First-principles data

antifluorite Li2Te in Fm-3m
functional: r²SCANh
unit cell volume (12 atoms): 276.1 Å³
volume per atom: 23.01 Å³

Pd8In2Se in P4/mmm
functional: DFT-PBE
cell volume: 186.6 Å³
number of formula units Z: 1

YCo2Ge2 in P4/nmm
functional: DFT (r2SCAN)
cell volume V: 157.6 Å³
number of formula units Z: 2

Ag2ZnGeS2Se2 in Fmm2
functional: B1WC
cell volume (Z = 4): 716.7 Å³

RuCuNb2 in P4/mmm
functional: DFT-PBEsol
conventional cell volume: 60.54 Å³
number of atoms in the cell: 4
volume per atom: 15.14 Å³

Cs2OsO2Cl4 in I4/mmm
functional: r²SCAN+rVV10
volume of the unit cell: 493.3 Å³
number of formula units Z: 2

Ca6TiO8 in Fm-3m
functional: PET-OMat-S (machine-learned potential)
cell volume V: 857.5 Å³
number of formula units Z: 4

scandium niobate in C2/c
functional: hybrid DFT (HSE06)
unit-cell volume: 262.1 Å³
number of formula units Z: 4
volume per atom: 10.92 Å³

Ga3Al5N7P in P3m1
functional: DFT (r2SCAN)
unit cell volume: 188.0 Å³
number of formula units Z: 1

Li2CuCoO3 in P42/mnm
functional: PBE+U
conventional cell volume (Z = 4): 287.8 Å³

NbSnPtS6 in Cm
functional: PBE+D3(BJ)
volume of the conventional unit cell (Z = 2): 357.5 Å³
volume per atom: 19.86 Å³

ZrTi3Se6Te2 in P3m1
functional: rev-vdW-DF2
volume of the conventional unit cell: 284.6 Å³
number of atoms in the cell: 12

LiMn2Ti3O8 in R3m
functional: DFT (r2SCAN)
unit-cell volume (hexagonal axes, Z = 3): 465.4 Å³

Fe3GaO4F4 in P21/m
functional: r²SCAN+U
unit-cell volume: 259.0 Å³
number of atoms in the cell: 24

KEuGeS4 in P21
functional: DFT-PBE
unit cell volume (Z = 2): 382.8 Å³

NbWB2 in Amm2
functional: MACE-MPA-0 (machine-learned potential)
cell volume V (Z = 2): 87.64 Å³

Ta2TiWC2 in P3m1
functional: DFT-PBEsol
unit cell volume: 78.09 Å³
number of formula units Z: 1

Sb2RuFeO6 in Cm
functional: DFT (r2SCAN)
conventional cell volume (20 atoms): 267.3 Å³
volume per atom: 13.37 Å³

FeRhIr4 in Amm2
functional: PET-OMat-S (machine-learned potential)
volume of the conventional unit cell (Z = 2): 168.9 Å³

CuH4WNS4 in I-4
functional: MACE-MPA-0+D3(BJ) (machine-learned potential)
unit cell volume (Z = 2): 352.6 Å³

Mg4Ir3RhPt4Zn4 in P-43m
functional: MACE-MPA-0 (machine-learned potential)
volume of the unit cell (Z = 1): 234.9 Å³

ZrTiSi in Fmmm
functional: DFT (r2SCAN)
conventional cell volume (24 atoms): 416.6 Å³

Zr4AlN3 in Pm-3m
functional: hybrid DFT (HSE06)
unit cell volume (Z = 1): 111.4 Å³
volume per atom: 13.93 Å³

Na2BaZn in Fm-3m
functional: DFT (r2SCAN)
unit cell volume (Z = 4): 525.4 Å³
volume per atom: 32.84 Å³

YbZrSi2O7 in C2
functional: DFT (r2SCAN)
volume of the conventional unit cell: 275.2 Å³
number of atoms in the cell: 22
volume per atom: 12.51 Å³

Be3HgS4 in P-43m
functional: hybrid DFT (HSE06)
unit cell volume: 135.2 Å³
number of formula units Z: 1
volume per atom: 16.90 Å³

Cd5HgSe4Te2 in P3m1
functional: DFT (r2SCAN)
unit cell volume: 372.5 Å³
number of formula units Z: 1

BiVP2Br2 in Pm
functional: PBE+D3(BJ)
cell volume V (Z = 1): 142.4 Å³

NiSc4BN4 in P4/nmm
functional: DFT-PBE
cell volume V: 220.0 Å³
number of atoms in the cell: 20

Sc2SeS in P63/mmc
functional: hybrid DFT (HSE06)
unit-cell volume: 149.4 Å³
number of formula units Z: 2
volume per atom: 18.67 Å³

Cu4PtAl5 in P4/mmm
functional: DFT (r2SCAN)
unit cell volume (10 atoms): 132.8 Å³
volume per atom: 13.28 Å³

Co15AgSn4 in P4/mmm
functional: HISS
remark: doubtful
unit cell volume (Z = 1): 292.0 Å³